{"formula": "TiVCu4Zn2", "sg": "P4/mmm", "xc": "r2SCAN meta-GGA", "absolute value of eQV_zz/h at the vanadium nucleus [MHz]": 1.78, "highest pure quadrupole resonance frequency of vanadium [MHz]": 0.370, "V_zz(Cu) [×10²¹ V/m²]": 1.16, "copper electric field gradient (EFG) asymmetry parameter": 0.45, "absolute value of eQV_zz/h at the copper nucleus [MHz]": 6.18, "highest pure quadrupole resonance frequency of copper [MHz]": 3.19}
{"formula": "Ba2ZrO4", "sg": "Pbam", "xc": "r2SCAN meta-GGA", "remark": "has imaginary modes", "high-frequency dielectric constant": 4.12, "n": 2.03, "birefringence Δn": 0.069, "reflectivity below the band gap": 0.116, "electronic polarizability [Å³ per formula unit]": 14.5, "highest polar longitudinal optical phonon frequency [cm^-1]": 597}
{"formula": "CsCdAsSe3", "sg": "P21/c", "case": "vacancy on the selenium sublattice, 4e site (0.21, 0.11, 0.47)", "xc": "r²SCAN+rVV10 with HSE06 band edges", "remark": "further charges may be stable", "number of unpaired electrons in the +2 charge state": 0.00, "number of unpaired electrons in the +1 charge state": 1, "number of unpaired electrons in the 0 charge state": 0.00}
{"formula": "InS", "sg": "Pnnm", "case": "Te substituting for In, 1 in 16", "xc": "r2SCAN meta-GGA", "theoretical largest E_g near the Fermi energy [eV]": 1.159, "theoretical electronic gap between occupied and empty levels [eV]": 0.000, "experimental value": "undoped InS (orthorhombic, Pnnm): band gap 1.9 eV"}
{"formula": "Y3RuO7", "sg": "Amm2", "xc": "r2SCAN meta-GGA", "average Y vibrational frequency ω_av [cm^-1]": 177, "average Ru vibrational frequency ω_av [cm^-1]": 268, "average O vibrational frequency ω_av [cm^-1]": 415}
{"formula": "Ba2IrCu", "sg": "R3m", "case": "copper-site platinum, on 1 of 7 sublattice sites", "xc": "r²SCAN+SOC", "remark": "doubtful: it includes the strain energy of another functional's geometry", "ΔE_sub [eV]": -1.16}
{"formula": "Ce3Cr2N6", "sg": "I4/mmm", "xc": "r2SCAN meta-GGA", "N_5d(E_F) of Ce in states/(eV·Ce atom)": 0.20, "N_4f(E_F) of Ce in states/(eV·Ce atom)": 1.07, "N_3d(E_F) of Cr in states/(eV·Cr atom)": 1.01, "N_2p(E_F) of N in states/(eV·N atom)": 0.15}
{"formula": "Ti3Al", "sg": "I4/mmm", "xc": "r2SCAN meta-GGA", "average QTAIM atomic volume of Ti [Å³]": 15.0, "average QTAIM atomic volume of Al [Å³]": 22.1}
{"formula": "amorphous germanium-arsenic-tellurium-selenium (42 at.% Ge, 7 at.% As, 29 at.% Te and 22 at.% Se)", "xc": "r²SCAN+rVV10", "remark": "a learned potential made the glass", "dens. [g cm⁻³]": 5.092, "elastic modulus [GPa]": 25.345, "mean coordination number (MCN)": 2.927, "average bond distance [Å]": 2.574, "formation energy per atom (E_form) [eV/atom]": -0.010}
{"formula": "α-quartz SiO2", "sg": "P3221", "case": "Hf on Si's site next to interstitial Cu", "xc": "HSE06 hybrid DFT", "remark": "the host may rearrange around Hf_Si–Cu_i(-1); the host may rearrange around Cu_i(-1)", "binding energy of the complex (energy cost of separating the pair) for Hf_Si^× + Cu_i′ -> (Hf_Si–Cu_i)′ [eV]": 1.00}
{"formula": "Zr2RuIr3Si4", "sg": "P-4m2", "xc": "r2SCAN meta-GGA", "bare plasma frequency ω_pl [eV]": 3.93, "square root of the mean-square Fermi velocity [×10⁵ m/s]": 4.89, "bulk resistivity × electron mean free path [×10⁻¹⁶ Ω m²]": 16.1, "minimum plasma energy ħω_p [eV]": 2.48, "highest plasma frequency ω_p in any direction [eV]": 4.48, "resistivity–mean free path product along the best axis [×10⁻¹⁶ Ω m²]": 12.3}
{"formula": "BaCo3Pb2", "sg": "P6/mmm", "xc": "PET-OMat-S (machine-learned potential)", "mean atomic volume [Å^3/atom]": 21.0}